DFT results

We ran r2SCAN meta-GGA on NaTcMnAs2 (space group I-4m2) and found that its net moment m per formula unit is 3.32 μB.

We ran r2SCAN+rVV10 on LiBaYO₃ (space group Cmcm) and found that its net moment per formula unit is 0.00 μB.

When RbAc₂IrO₆(O₂) (space group P2/m) is calculated with r2SCAN meta-GGA, the magnetic moment is 0.00 μB/formula unit.

When CsRhTe₂ (space group R3̄m) is calculated with r2SCAN+rVV10, the total spin moment per formula unit is 0.00 μB.

When KZnScTe₃ (space group Cmcm) is calculated with HSE06 hybrid DFT, the net moment m per formula unit is 0.00 μB.

We ran r2SCAN meta-GGA on Mo₂MnGaN (space group P4/mmm) and found that its total magnetic moment is 2.07 μB per formula unit.

When Ba₃SrNb₂O₉ (space group P3̄m1) is calculated with r2SCAN+rVV10, the magnetic moment is 0.00 μB per formula unit.

When CuCoPtNi (space group Pmmm) is calculated with PW91 (remark: another spin order may be lower), the net moment per formula unit is 2.69 μB.